Computed values

tetragonal TiAl(101)/trigonal MgBe$_2$N$_2$(0001), fit 3 by r2SCAN+rVV10 (remark: this method failed a lab check: work of separation) => work of separation (WoS) 2.12 J/m2
La$_3$Au$_9$In$_2$ [Immm] by r²SCAN => width of the hyperbolic frequency range 0.00 eV, interband ε$_2$ averaged over 800–2500 nm 49
pyrochlore silver metaantimonate by r²SCAN => O 2p orbital occupancy per atom 5.1, centroid of the occupied O 2p PDOS (E$_{VBM}$ = 0) -3.14 eV
BaAgInP2 [C2/m] by HSE06 => theoretical band gap 0.65 eV
Mg2ZnCdSn2O8 [Imm2] by r²SCAN => lowest optical phonon frequency at Γ (imaginary shown as negative) 117.5 cm⁻¹
LaIr [R$\bar{3}$m] by r²SCAN => E$_{form}$ -0.62 eV per atom
orthorhombic BaCu$_2$S$_2$ by r²SCAN => hull distance 9 meV per atom, cohesive energy 4.27 eV per atom, volumetric mass density 5.67 g/cm3
La$_3$Cu$_2$Al$_4$ [C2/m] by r²SCAN => cell volume per atom 23.1 Å3/atom
MgAgIn$_{14}$ [P4/mmm] by r²SCAN => theoretical band gap 0.00 eV
GdRu$_2$SiC [Cmcm] by r²SCAN => ρλ along the worst axis 27.7 ×10⁻¹⁶ Ω m²
Li$_2$MoOF$_5$ [Cm] by r2SCAN+U => V$_{zz}$ at the Li nucleus 0.041 ×10²¹ V/m², EFG asymmetry (Li) 0.83, magnitude of the Li quadrupole coupling constant 0.040 MHz, highest nuclear quadrupole resonance frequency of lithium 0.022 MHz, V$_{zz}$ at the Mo nucleus 1.59 ×10²¹ V/m², EFG asymmetry (Mo) 0.78
BiRhRuO6 [P4mm] by r2SCAN+rVV10 => volumetric mass density 7.41 g/cm3, decomposition energy (negative if stable) 217 meV per atom, cohesive energy 4.53 eV per atom, total density of states (TDOS) at E$_F$ 0.38 per eV per atom
Ba2V3O9 [P21], +1% biaxial strain in the (001) plane by HSE12 => theoretical band gap 3.72 eV
Pt15AgZn4 [P4/mmm] by r²SCAN => shortest Pt–Pt distance 2.74 Å, Pt–Zn nearest-neighbor distance 2.74 Å, Pt–Ag nearest-neighbor distance 2.77 Å
YZrAu$_2$ [Amm2] by r²SCAN => cell volume per atom 22.0 Å3/atom
PrCrO$_4$Cl [C2/m] by r²SCAN => c-axis hole effective mass 0.58 m₀
ordered Zr$_{0.5}$Ti$_{0.5}$Te$_3$ [Pm] by HSE06+D3(BJ) => E$_{form}$ -0.74 eV per atom
K$_2$RuONI$_5$ [Pnma] by r2SCAN+rVV10 => V$_{zz}$ at the K nucleus 0.57 ×10²¹ V/m², EFG asymmetry (K) 0.74, magnitude of the K quadrupole coupling constant 0.829 MHz, highest nuclear quadrupole resonance frequency of potassium 0.451 MHz, V$_{zz}$ at the Ru nucleus 3.83 ×10²¹ V/m², EFG asymmetry (Ru) 0.06
V2CoIrGe2 [Pm] by r²SCAN => electron m* at 3° relative to the c axis 0.51 m₀, conduction-band effective mass normal to that direction 0.49 m₀
zirconium(IV) oxide [Pca2$_1$], $\mathrm{Co_{Zr}}$ center by r2SCAN with HSE06 band edges => number of unpaired electrons (q = +2) 1, number of unpaired electrons (q = +1) 2, number of unpaired electrons (q = 0) 1, number of unpaired electrons (q = -1) 4, number of unpaired electrons (q = -2) 3
Ra2Mg(BO3)2 [R-3m] by r²SCAN => V$_{zz}$ at the Ra nucleus 41.1 ×10²¹ V/m², EFG asymmetry (Ra) 0.00, V$_{zz}$ at the Mg nucleus 0.43 ×10²¹ V/m², EFG asymmetry (Mg) 0.00, magnitude of the Mg quadrupole coupling constant 2.09 MHz, highest nuclear quadrupole resonance frequency of magnesium 0.626 MHz
tetragonal ZnGeP$_2$(101)/tetragonal ZnGeAs$_2$(101) junction, fit 2 by r2SCAN+rVV10 (remark: not checked against measurements) => valence band offset E$_v$(ZnGeP$_2$) − E$_v$(ZnGeAs$_2$) -0.45 eV, conduction band offset E$_c$(ZnGeP$_2$) − E$_c$(ZnGeAs$_2$) 0.35 eV
m-hafnium(IV) oxide, $\mathrm{N_{O}}$–$\mathrm{F_{O}}$ by r²SCAN (remark: F_O–N_O(+6) may not be converged; N_O(+5) may not be converged) => E$_b$ for ($\mathrm{F_{O}}$-$\mathrm{N_{O}}$)[+6] from $\mathrm{F_{O}}$[+1] + $\mathrm{N_{O}}$[+5] (positive = bound) -0.92 eV
C$_{32}$H$_{30}$S$_2$ [P$\bar{1}$] by r2SCAN+rVV10 => cell volume per atom 9.6 Å3/atom
ScMgIr2 [P4/mmm] by r²SCAN => V$_{zz}$ at the Sc nucleus 0.04 ×10²¹ V/m², V$_{zz}$ at the Mg nucleus 0.03 ×10²¹ V/m²
BaIn2O4 [P21/m], Mg on In's site, site 2e at 0.84 0.25 0.89 by r2SCAN with HSE06 band edges => number of unpaired electrons (q = 0) 1, number of unpaired electrons (q = -1) 0.00
Ni$_2$AlO$_4$ [Fd$\bar{3}$m] by r2SCAN+U => volumetric mass density 5.16 g/cm3
C4H16Cl4CuN6 [C2/c] by r2SCAN+rVV10 shifted to the HSE06 gap => long-wavelength index of refraction 1.68, high-frequency dielectric constant 2.81, RI at 589 nm 1.72, long-wavelength Δn 0.141, birefringence value (Δn) at λ = 589 nm 0.187, Abbe no. 13
cubic ZnS(110)/monoclinic Bi$_2$Se$_3$O$_{10}$(100) junction by r2SCAN+rVV10 with HSE06 band edges => valence band offset E$_v$(ZnS) − E$_v$(Bi$_2$Se$_3$O$_{10}$) 2.02 eV
MgTaIr$_2$ (001) [I4/mmm], terminated by half a layer of MgTa over 2 Ir by r²SCAN => E$_{surf}$ 2.84 J/m2
YIn$_3$S$_6$ [P2$_1$/m], $\mathrm{Fe_{In}}$ center, Wyckoff site 2e at 0.98, 0.25, 0.7, growth conditions giving the lowest defect formation energy by r2SCAN with HSE06 band edges (remark: further charges may be stable) => formation energy ΔE$_f$ with the Fermi level at the center of the bandgap 0.59 eV
Rb$_4$IrO$_4$ [C2/m] by PBEsol => lowest optical phonon frequency at Γ (imaginary shown as negative) 73.56 cm⁻¹